Calculated properties

With PBEsol, we obtain for trigonal Li3Ag3I5Br in P3m1, trigonal a conventional cell volume of 307.7 Å³, a number of atoms in the cell of 12 and a volume per atom of 25.64 Å³.